Q: What does r2SCAN give for Zn3Al2 (Fddd)?
A: The lightness (L*) is 93, the colour parameter a* is -1, the b* (CIELAB color) is -3 and the chroma C* is 3.

Q: What does r2SCAN give for the (110) BeZnSn2As4 surface (I-42m, #121) (As termination above 2 Sn and, on the other side, BeZnAs2 termination above As)?
A: The mean E_surf is 0.88 J/m² and the isotropic part of the mean tensile surface stress is 0.6 N/m.

Task: estimate the HSE06 result for LaSiBO5 (P3121, #152).
Answer: theoretical bandgap 7.10 eV

Task: estimate the r2SCAN result for K2Ni2PuS4 (C2/m, #12).
Answer: average K Bader charge 0.81 e, average Ni Bader charge 0.52 e, average Pu Bader charge 1.79 e and average S Bader charge -1.12 e

Q: What does r2SCAN+rVV10 give for Nd2InTe (Cmcm, #63)?
A: The mass per unit volume is 7.06 g/cm3, the E_compound − E_competing phases is -11 meV per atom and the DOS at EF is 0.51 per eV per atom.

Task: estimate the HSE06 + SOC result for p-type conduction in AsSe2 (C2/m, #12).
Answer: maximum S²σ/τ at 300 K 12 ×10¹⁰ W/(m K² s), maximum S²σ/τ at 600 K 30 ×10¹⁰ W/(m K² s) and maximum S²σ/τ at 900 K 55 ×10¹⁰ W/(m K² s)

Q: What does r2SCAN give for VWFe (P4/nmm)?
A: The density of states at the Fermi energy including spin-orbit interaction is 0.45 per eV per atom and the SOC-corrected cohesive energy is 5.66 eV per atom.

Q: What does HSE06 give for SrCoO6I (P312, #149) (keeping the SrRhO6I lattice) (remark: doubtful: two programs disagree under PBEsol)?
A: The theoretical bandgap is 4.03 eV.